Calculated properties

When BaNbO$_{2}$N in P4/mmm, tetragonal is calculated with r2SCAN shifted to the HSE06 gap, the static refractive index n(0) is 2.91, the high-frequency relative permittivity is 8.48, the n at 589 nm is 3.08, the optical birefringence (λ → ∞) is 1.039, the refractive-index anisotropy at 589 nm is 1.832 and the direct-transition absorption onset at α = 1 × 10⁴ cm⁻¹ is 1.24 eV.

When NaBaPdH$_{3}$ in P6$_{3}$/mmc, hexagonal is calculated with r2SCAN shifted to the HSE06 gap, the static refractive index n(0) is 2.30, the high-frequency relative permittivity is 5.31, the n at 589 nm is 2.50, the optical birefringence (λ → ∞) is 0.227, the refractive-index anisotropy at 589 nm is 0.294 and the direct-transition absorption onset at α = 1 × 10⁴ cm⁻¹ is 2.89 eV.

We ran r2SCAN shifted to the HSE06 gap on Zr2Pt2GaSb in I-42d and found that its static refractive index n(0) is 3.95, its high-frequency relative permittivity is 15.6, its n at 589 nm is 5.21, its optical birefringence (λ → ∞) is 0.007, its refractive-index anisotropy at 589 nm is 0.126 and its direct-transition absorption onset at α = 1 × 10⁴ cm⁻¹ is 1.66 eV.

We ran r2SCAN shifted to the HSE06 gap on TlAcTa$_{2}$O$_{7}$ in P4/mmm, tetragonal and found that its static refractive index n(0) is 2.05, its high-frequency relative permittivity is 4.22, its n at 589 nm is 2.10, its optical birefringence (λ → ∞) is 0.057, its refractive-index anisotropy at 589 nm is 0.058 and its Abbe's number is 34.

We ran r2SCAN shifted to the HSE06 gap on TmPaN2Se in I4mm and found that its static refractive index n(0) is 2.88, its high-frequency relative permittivity is 8.30, its n at 589 nm is 3.18, its optical birefringence (λ → ∞) is 0.292, its refractive-index anisotropy at 589 nm is 0.396 and its direct-transition absorption onset at α = 1 × 10⁴ cm⁻¹ is 2.68 eV.

When C$_{12}$H$_{11}$N$_{3}$O$_{3}$ in P$\bar{1}$, triclinic is calculated with r2SCAN+rVV10 shifted to the HSE06 gap, the static refractive index n(0) is 1.86, the high-frequency relative permittivity is 3.46, the n at 589 nm is 2.01, the optical birefringence (λ → ∞) is 0.642, the refractive-index anisotropy at 589 nm is 0.919 and the direct-transition absorption onset at α = 1 × 10⁴ cm⁻¹ is 2.87 eV.

We ran r2SCAN+rVV10 shifted to the HSE06 gap on Rb$_{3}$Ce$_{2}$YS$_{6}$ in C2/m, monoclinic and found that its static refractive index n(0) is 1.99, its high-frequency relative permittivity is 3.98, its n at 589 nm is 2.05, its optical birefringence (λ → ∞) is 0.084, its refractive-index anisotropy at 589 nm is 0.099 and its Abbe's number is 23.

When K$_{3}$LaSi$_{2}$O$_{7}$ in P6$_{3}$/mmc, hexagonal is calculated with r2SCAN shifted to the HSE06 gap, the static refractive index n(0) is 1.60, the high-frequency relative permittivity is 2.57, the n at 589 nm is 1.62, the optical birefringence (λ → ∞) is 0.004, the refractive-index anisotropy at 589 nm is 0.004 and the Abbe's number is 55.

We ran r2SCAN+U shifted to the HSE06 gap on TiVF$_{6}$ in Fm$\bar{3}$m, cubic and found that its static refractive index n(0) is 2.30, its high-frequency relative permittivity is 5.30, its n at 589 nm is 0.20, its direct-transition absorption onset at α = 1 × 10⁴ cm⁻¹ is 1.42 eV, its computed onset energy in excess of the band gap E$_{g}$ is 0.06 eV and its direct-transition absorption onset at α = 10 × 10⁴ cm⁻¹ is 1.44 eV.

We ran r2SCAN shifted to the HSE06 gap on Ba$_{3}$Pb$_{2}$ThO$_{9}$ in P$\bar{3}$m1, trigonal and found that its static refractive index n(0) is 2.15, its high-frequency relative permittivity is 4.61, its n at 589 nm is 2.26, its optical birefringence (λ → ∞) is 0.005, its refractive-index anisotropy at 589 nm is 0.027 and its direct-transition absorption onset at α = 1 × 10⁴ cm⁻¹ is 2.70 eV.

When Li$_{2}$YScS$_{4}$ in P2/m, monoclinic is calculated with r2SCAN shifted to the HSE06 gap, the static refractive index n(0) is 2.38, the high-frequency relative permittivity is 5.68, the n at 589 nm is 2.52, the optical birefringence (λ → ∞) is 0.114, the refractive-index anisotropy at 589 nm is 0.149 and the direct-transition absorption onset at α = 1 × 10⁴ cm⁻¹ is 3.71 eV.

We ran r2SCAN shifted to the HSE06 gap on Cs$_{2}$KCuF$_{6}$ in Fm$\bar{3}$m, cubic and found that its static refractive index n(0) is 1.56, its high-frequency relative permittivity is 2.43, its n at 589 nm is 1.58, its Abbe's number is 36, its direct-transition absorption onset at α = 1 × 10⁴ cm⁻¹ is 4.32 eV and its computed onset energy in excess of the band gap E$_{g}$ is 0.00 eV.

When NbS$_{2}$BrCl in P$\bar{1}$, triclinic is calculated with r2SCAN+rVV10 shifted to the HSE06 gap, the static refractive index n(0) is 2.44, the high-frequency relative permittivity is 5.97, the n at 589 nm is 2.60, the optical birefringence (λ → ∞) is 0.218, the refractive-index anisotropy at 589 nm is 0.312 and the direct-transition absorption onset at α = 1 × 10⁴ cm⁻¹ is 2.67 eV.

We ran r2SCAN+U shifted to the HSE06 gap on NaNiIrO4 in Imma and found that its static refractive index n(0) is 2.73, its high-frequency relative permittivity is 7.47, its n at 589 nm is 2.32, its optical birefringence (λ → ∞) is 0.780, its refractive-index anisotropy at 589 nm is 0.816 and its direct-transition absorption onset at α = 1 × 10⁴ cm⁻¹ is 0.99 eV.

We ran r2SCAN+rVV10 shifted to the HSE06 gap on C$_{4}$H$_{14}$Li$_{2}$O$_{12}$P$_{4}$ in C2/c, monoclinic and found that its static refractive index n(0) is 1.57, its high-frequency relative permittivity is 2.46, its n at 589 nm is 1.58, its optical birefringence (λ → ∞) is 0.046, its refractive-index anisotropy at 589 nm is 0.048 and its Abbe's number is 77.

We ran r2SCAN shifted to the HSE06 gap with spin–orbit coupling on Rb$_{2}$PbMgF$_{6}$ in Fm$\bar{3}$m, cubic and found that its static refractive index n(0) is 1.57, its high-frequency relative permittivity is 2.46, its n at 589 nm is 1.59, its Abbe's number is 45, its direct-transition absorption onset at α = 1 × 10⁴ cm⁻¹ is 6.07 eV and its computed onset energy in excess of the band gap E$_{g}$ is 0.28 eV.

We ran r2SCAN+U+rVV10 shifted to the HSE06 gap on SrPbMn$_{2}$Cl$_{8}$ in I$\bar{4}$m2, tetragonal and found that its static refractive index n(0) is 1.78, its high-frequency relative permittivity is 3.16, its n at 589 nm is 1.82, its optical birefringence (λ → ∞) is 0.030, its refractive-index anisotropy at 589 nm is 0.031 and its Abbe's number is 28.

We ran r2SCAN shifted to the HSE06 gap on AgZnF$_{3}$ in R$\bar{3}$c, rhombohedral and found that its static refractive index n(0) is 1.64, its high-frequency relative permittivity is 2.68, its n at 589 nm is 1.65, its optical birefringence (λ → ∞) is 0.000, its refractive-index anisotropy at 589 nm is 0.001 and its Abbe's number is 54.

When NaCu4O(PO4)2Cl in P21/c is calculated with r2SCAN shifted to the HSE06 gap, the static refractive index n(0) is 1.83, the high-frequency relative permittivity is 3.33, the n at 589 nm is 1.88, the optical birefringence (λ → ∞) is 0.046, the refractive-index anisotropy at 589 nm is 0.056 and the Abbe's number is 18.

We ran r2SCAN shifted to the HSE06 gap on SrBe$_{2}$H$_{6}$ in C2/m, monoclinic and found that its static refractive index n(0) is 1.85, its high-frequency relative permittivity is 3.44, its n at 589 nm is 1.90, its optical birefringence (λ → ∞) is 0.076, its refractive-index anisotropy at 589 nm is 0.084 and its Abbe's number is 28.

We ran r2SCAN shifted to the HSE06 gap on Li$_{2}$Ag$_{3}$OsO$_{6}$ in C2/m, monoclinic and found that its static refractive index n(0) is 3.46, its high-frequency relative permittivity is 11.9, its n at 589 nm is 2.38, its optical birefringence (λ → ∞) is 1.083, its refractive-index anisotropy at 589 nm is 0.772 and its direct-transition absorption onset at α = 1 × 10⁴ cm⁻¹ is 1.16 eV.

We ran r2SCAN+rVV10 shifted to the HSE06 gap on CaInNpCl$_{6}$ in P$\bar{3}$1c, trigonal and found that its static refractive index n(0) is 1.75, its high-frequency relative permittivity is 3.05, its n at 589 nm is 1.78, its optical birefringence (λ → ∞) is 0.037, its refractive-index anisotropy at 589 nm is 0.040 and its Abbe's number is 32.

We ran r2SCAN+rVV10 shifted to the HSE06 gap on Cs2RbTaTe4 in I-42m and found that its static refractive index n(0) is 2.27, its high-frequency relative permittivity is 5.15, its n at 589 nm is 2.70, its optical birefringence (λ → ∞) is 0.016, its refractive-index anisotropy at 589 nm is 0.133 and its direct-transition absorption onset at α = 1 × 10⁴ cm⁻¹ is 2.13 eV.

When RbAmO$_{2}$ in R$\bar{3}$m, rhombohedral is calculated with r2SCAN shifted to the HSE06 gap, the static refractive index n(0) is 2.08, the high-frequency relative permittivity is 4.32, the n at 589 nm is 2.34, the optical birefringence (λ → ∞) is 0.274, the refractive-index anisotropy at 589 nm is 0.546 and the direct-transition absorption onset at α = 1 × 10⁴ cm⁻¹ is 2.23 eV.

We ran r2SCAN shifted to the HSE06 gap on PbPd(BO$_{3}$)$_{2}$ in R$\bar{3}$, rhombohedral and found that its static refractive index n(0) is 2.43, its high-frequency relative permittivity is 5.88, its n at 589 nm is 2.69, its optical birefringence (λ → ∞) is 0.175, its refractive-index anisotropy at 589 nm is 0.188 and its Abbe's number is 5.2.

We ran r2SCAN shifted to the HSE06 gap on thallium metaphosphate in P$\bar{4}$2$_{1}$c, tetragonal and found that its static refractive index n(0) is 1.84, its high-frequency relative permittivity is 3.38, its n at 589 nm is 1.88, its optical birefringence (λ → ∞) is 0.012, its refractive-index anisotropy at 589 nm is 0.011 and its Abbe's number is 32.

When K$_{2}$LiNbO$_{4}$ in C2/m, monoclinic is calculated with r2SCAN shifted to the HSE06 gap, the static refractive index n(0) is 1.70, the high-frequency relative permittivity is 2.90, the n at 589 nm is 1.73, the optical birefringence (λ → ∞) is 0.024, the refractive-index anisotropy at 589 nm is 0.025 and the Abbe's number is 41.

When CsNdS2 in P63/mmc is calculated with r2SCAN+rVV10 shifted to the HSE06 gap, the static refractive index n(0) is 2.18, the high-frequency relative permittivity is 4.75, the n at 589 nm is 2.29, the optical birefringence (λ → ∞) is 0.071, the refractive-index anisotropy at 589 nm is 0.089 and the Abbe's number is 14.

When Sr$_{2}$Y$_{2}$Cu$_{2}$O$_{7}$ in Ima2, orthorhombic is calculated with r2SCAN shifted to the HSE06 gap, the static refractive index n(0) is 2.11, the high-frequency relative permittivity is 4.46, the n at 589 nm is 2.23, the optical birefringence (λ → ∞) is 0.288, the refractive-index anisotropy at 589 nm is 0.402 and the Abbe's number is 11.

We ran r2SCAN+rVV10 shifted to the HSE06 gap on LiAc2USe6 in R3 and found that its static refractive index n(0) is 2.61, its high-frequency relative permittivity is 6.82, its n at 589 nm is 2.85, its optical birefringence (λ → ∞) is 0.049, its refractive-index anisotropy at 589 nm is 0.049 and its direct-transition absorption onset at α = 1 × 10⁴ cm⁻¹ is 2.62 eV.

We ran r2SCAN+rVV10 shifted to the HSE06 gap on C14H13NO3S in P-1 and found that its static refractive index n(0) is 1.79, its high-frequency relative permittivity is 3.21, its n at 589 nm is 1.84, its optical birefringence (λ → ∞) is 0.219, its refractive-index anisotropy at 589 nm is 0.250 and its Abbe's number is 19.

When Cu2HfSeS2 in C2/m is calculated with r2SCAN shifted to the HSE06 gap, the static refractive index n(0) is 2.87, the high-frequency relative permittivity is 8.22, the n at 589 nm is 3.29, the optical birefringence (λ → ∞) is 0.148, the refractive-index anisotropy at 589 nm is 0.292 and the direct-transition absorption onset at α = 1 × 10⁴ cm⁻¹ is 1.87 eV.